1. wolframite-type NaScW₂O₈: r2SCAN shifted to the HSE06 gap refractive index at 589 nm (along b) 2.09, refractive index at 589 nm (at 10° from c) 2.16, refractive index at 589 nm (at 11° from a) 2.17
2. potassium copper fluoride KCu₂F₈ [No. 97]: DFT-r2SCAN electrons per atom (filled shells, K 3p) 6.0, band centre from the Fermi level (filled shells, K 3p) -9.07 eV, electrons per atom (filled shells, Cu 3d) 8.7, band centre from the Fermi level (filled shells, Cu 3d) -2.67 eV, electrons per atom (filled shells, F 2p) 5.5, band centre from the Fermi level (filled shells, F 2p) -1.83 eV
3. Mg₂Ni(SeO₃)₂Cl₂ [No. 12]: r2SCAN+U energy above hull 59 meV/atom, density 3.73 g/cm³
4. hafnium indium nitride Hf₂InN [No. 160]: DFT-r2SCAN electrons per atom (filled shells, Hf 5d) 2.8, band centre from the Fermi level (filled shells, Hf 5d) -2.94 eV, electrons per atom (filled shells, In 5s) 1.1, band centre from the Fermi level (filled shells, In 5s) -5.84 eV, electrons per atom (filled shells, In 5p) 2.2, band centre from the Fermi level (filled shells, In 5p) -3.08 eV
5. chalcopyrite CdSiAs₂ [No. 122]: r2SCAN with spin–orbit coupling undoped conductivity over relaxation time (a, 600 K) 8e-05 ×10¹⁸ per Ω m s, undoped conductivity over relaxation time (a, 900 K) 0.0055 ×10¹⁸ per Ω m s, undoped conductivity over relaxation time (c, 600 K) 9.7e-05 ×10¹⁸ per Ω m s, undoped conductivity over relaxation time (c, 900 K) 0.0061 ×10¹⁸ per Ω m s
6. Ti2CoGe2 [C2/m]: DFT-r2SCAN bulk modulus 157 GPa
7. europium iridium phosphide EuIr₂P₂ [No. 154], at T = 600 K: DFT-r2SCAN frequency below which heat is carried (50%) 46 cm-1, frequency below which heat is carried (90%) 99 cm-1
8. Cu₂V₃W(PO₄)₆ [No. 1]: DFT-HSE06 sizes of the largest moments within atomic spheres (V) 1.52 μB, sizes of the largest moments within atomic spheres (Cu) 0.72 μB, sizes of the largest moments within atomic spheres (W) 0.30 μB
9. Ca₄Sb₂S [No. 122], hole-type charge carriers: HSE06 with spin–orbit coupling Seebeck coefficient at 900 K (doping 1e+18 per cm³) 577 μV/K, Seebeck coefficient at 900 K (doping 1e+19 per cm³) 381 μV/K, Seebeck coefficient at 900 K (doping 1e+20 per cm³) 205 μV/K, Seebeck coefficient at 900 K (doping 1e+21 per cm³) 73 μV/K
10. potassium titanium selenide K₃TiSe₃ [No. 14]: r2SCAN+rVV10 volume 30.4 Å³ per atom
11. C₁₀H₆N₂S₂ [No. 15]: r2SCAN+rVV10 bulk over shear modulus 2.28, longitudinal sound speed 3.64 km/s, transverse sound speed 1.92 km/s, mean sound speed 2.14 km/s, Debye temperature 289 K, minimum lattice thermal conductivity 0.85 W/(m K)
12. intermetallic Mg₅Bi [No. 65]: DFT-r2SCAN mean Bader basin volume (Mg) 17.6 Å³, mean Bader basin volume (Bi) 53.8 Å³
13. intermetallic V₅CrFe₂ [No. 139]: DFT-r2SCAN Curie temperature 1290 K, mean field temperature 1800 K, Curie Weiss temperature -3830 K, magnon bandwidth 688 meV
14. intermetallic IrCuZnGa [No. 119]: DFT-PBEsol density of states within about 0.2 eV of the Fermi level 0.310 states/eV per atom, mean Fermi velocity 7.158 10⁵ m/s
15. lithium uranium oxide Li₄UO₅ [No. 87], chlorine at the oxygen position (Cl_{O}), 8h position, fractional coordinates 0.09, 0.71, 0: r2SCAN with HSE06 band edges unpaired electrons (charge +1) 0.00, unpaired electrons (charge 0) 1
16. Mn2AlGe [I4mm], +2% uniaxial strain along [110]: SevenNet-l3i5 (machine-learned potential) (remark: without LO-TO splitting) highest zone-center phonon 410 cm⁻¹
17. intermetallic MgIrAgIn [No. 111]: DFT (LDA) density of states within about 0.4 eV of the Fermi level 0.363 states/eV per atom
18. HoErO2Se [P21/m]: DFT-HSE06 (remark: 4f levels left out) calculated least direct gap 3.82 eV
19. europium rhodium silicide EuRhSi₃ [No. 107]: DFT-r2SCAN bulk modulus 114 GPa
20. tetragonal MnPd(001) on top of cubic RuS₂(100): r2SCAN+rVV10 shortest distance across 2.33 Å, interface dipole -0.03 eV
21. lead niobium selenide PbNb₅Se₈ [No. 12]: DFT-r2SCAN bulk modulus 72 GPa
22. La₂PBr₂ [No. 164]: r2SCAN+rVV10 reflectance (450 nm) 22 %, reflectance (550 nm) 13 %, reflectance (633 nm) 18 %, reflectance (650 nm) 18 %
23. magnesium gallium vanadium oxide MgGa₂VO₆ [No. 1]: r2SCAN+U mean Bader basin volume (Mg) 4.6 Å³, mean Bader basin volume (Ga) 7.2 Å³, mean Bader basin volume (V) 6.9 Å³, mean Bader basin volume (O) 12.1 Å³
24. Sr₃Y(BO₃)₃ [No. 148]: DFT-r2SCAN (remark: without LO-TO splitting) highest zone-center phonon 1317 cm⁻¹